{"compound": "trigonal bismuth nickel plutonium oxide BiNiPuO6", "space_group": "#163", "method": "r2SCAN+U", "unit cell volume [Å³]": 243.9, "number of atoms in the cell": 18}
{"compound": "tetragonal barium titanium oxide Ba3Ti2O7", "space_group": "#139", "method": "r2SCAN+rVV10", "cell volume V (24 atoms) [Å³]": 338.4}